DFT results

formula & space group & method & remark & result \\
\hline
GdZr6MoO16 & I422 & r²SCAN & - & unit cell volume 543.4 Å³; number of atoms in the cell 48 \\
SrSnF$_6$ & R$\bar{3}$, no. 148 & PET-MAD-S 1.6 (machine-learned potential) & doubtful: it relaxed to a cell whose proportions differ from the given one's by over 8% & unit cell volume (hexagonal axes) 436.0 Å³; number of atoms in the cell 24 \\
Sn$_3$CuO$_4$ & P4mm, no. 99 & rev-vdW-DF2 & - & unit cell volume 139.8 Å³; number of atoms in the cell 8 \\
Hf$_3$In$_2$ & R$\bar{3}$m, no. 166 & r²SCAN & - & unit cell volume (hexagonal axes, 15 atoms) 323.8 Å³ \\
MoCu2Ni & P4/mmm & HSE06 & doubtful: a missing or small moment may come from starting with too little spin, or none & unit cell volume (4 atoms) 50.77 Å³; volume per atom 12.69 Å³ \\
BiOF & R-3m & PET-OMat-S+D3(BJ) (machine-learned potential) & - & unit cell volume (hexagonal axes) 277.8 Å³; number of formula units Z 6 \\
In$_5$Br$_4$I & C2/m, no. 12 & PBEsol & - & unit cell volume 694.0 Å³; number of atoms in the cell 20 \\
KRuF6 & R-3 & AM05 & doubtful: it relaxed to a cell whose proportions differ from the given one's by over 8% & unit cell volume (hexagonal axes, 24 atoms) 424.9 Å³ \\
SrCdAlF7 & Cmce & r²SCAN & - & unit cell volume (Z = 8) 1003 Å³; volume per atom 12.54 Å³ \\
BaHf$_2$SnO$_6$ & R3m, no. 160 & r²SCAN & - & unit cell volume (hexagonal axes, Z = 3) 437.1 Å³ \\
La$_2$AgPt$_5$Al$_4$ & Cmmm, no. 65 & r²SCAN & - & unit cell volume 443.4 Å³; number of formula units Z 2 \\
C28H32CdO9 & C2 & HSE06+D3 & - & unit cell volume 1291 Å³; number of formula units Z 2 \\
Cs2LiScBi2 & Ibam & r2SCAN+rVV10 & - & unit cell volume 915.8 Å³; number of formula units Z 4; volume per atom 38.16 Å³ \\
YSnSbO$_6$ & P312, no. 149 & r²SCAN & - & unit cell volume 117.8 Å³; number of atoms in the cell 9 \\
Sc5OsZn4 & R-3m & r²SCAN & - & unit cell volume (hexagonal axes, Z = 3) 539.1 Å³ \\
LiBiO2 & P4/nmm & r2SCAN+rVV10 & - & unit cell volume 109.8 Å³; number of atoms in the cell 8 \\